Formula; Symmetry; Functional; Result
SnZrBa2O6; P4/mmm; r²SCAN; "unit cell volume 144.9 Å³; number of atoms in the cell 10"
Mg4PbCaS6O24; P-3; r²SCAN; "unit cell volume 452.2 Å³; number of formula units Z 1; volume per atom 12.56 Å³"